Computed values

Compound	Symmetry	System	Theory	Remark	Result
S1 Sc1 Ti1	P4/nmm	-	SevenNet-0 (machine-learned potential)	without LO-TO splitting	highest Γ-point phonon frequency 276 1/cm
Ge1 O7 Ru2	Fmmm	-	r2SCAN+rVV10	-	cell volume per atom 13.0 A^3/atom
Ba4 N1 S1	C2/m	-	r2SCAN+rVV10	-	net spin moment 0.09 μ_B/atom
wurtzite cadmium oxide(11-20) surface	-	14.5 Å film	HISS	-	CBM depth below vacuum 4.74 eV
monolayer bismuth oxybromide stacked on monolayer bismuth tellurochloride	-	-	r2SCAN+rVV10	-	binding energy per unit area 9.70 meV/Å^2; interlayer distance 3.337 angstrom
P42/mnm CoF2(100) on I41/amd TiO2(101)	-	-	r2SCAN+rVV10 with HSE06 band edges	-	valence-band edge of CoF2 above that of TiO2 0.340 eV; conduction-band edge of CoF2 above that of TiO2 1.72 eV
C12H12F12	P-1	-	r2SCAN+rVV10	-	density of states effective mass for electrons 2.5 m0; electron effective density of states (Nc) at room temperature 9.7e+19 per cm³; energy distance from the lowest conduction band to the next 0.58 eV; effective hole mass 11 m0; density of states effective mass of holes 13 m0; hole effective density of states (Nv) at room temperature 1.1e+21 per cm³
Ca1 O10 P2 V2	Fdd2	-	r2SCAN+U and HSE06	signs depend on the cell's orientation	piezoelectric strain coefficient d15 -5.7 pC/N; piezoelectric strain coefficient d24 -1.0 pC/N; piezoelectric strain coefficient d31 -5.1 pC/N; piezoelectric strain coefficient d32 1.5 pC/N; piezoelectric strain coefficient d33 0.5 pC/N
Cu1 La1 Se2	P2_1/c	lanthanum vacancy, in the growth that favours it most	r2SCAN with HSE06 band edges	-	E_f(q = +1, E_F = E_VBM) 2.62 eV; E_f(q = -1, E_F = E_VBM) 2.71 eV; E_f(q = -3, E_F = E_VBM) 3.62 eV
O5 Pb1 Ra4	I4	-	r2SCAN meta-GGA	-	density of states effective mass for electrons 1.4 m0; electron effective density of states (Nc) at room temperature 3.9e+19 per cm³; energy distance from the lowest conduction band to the next 0.32 eV; effective hole mass 2.9 m0; density of states effective mass of holes 7.6 m0; hole effective density of states (Nv) at room temperature 5.2e+20 per cm³
Tb2Ni3B6	Cmmm	-	r2SCAN meta-GGA	-	compression modulus 197 GPa
Ir2 Pd1 Ti3	P4/mmm	-	r2SCAN meta-GGA	-	400–700 nm absorption cross section per volume of a sphere in water in the small-particle limit 11 μm²/μm³; 700–1350 nm absorption cross section per volume of a sphere in water in the small-particle limit 5.1 μm²/μm³